Simulation summary

| crystal | symmetry | case | functional | calculated E$_{gap}$ [eV] |
|---|---|---|---|---|
| Mg2Eu | - | (10-10) film, about 11 Å thick, with Y for the outermost Eu | HSE06 hybrid DFT | 0.00 |
| UPbO$_4$ | C2/c | - | HSE06 hybrid DFT | 3.68 |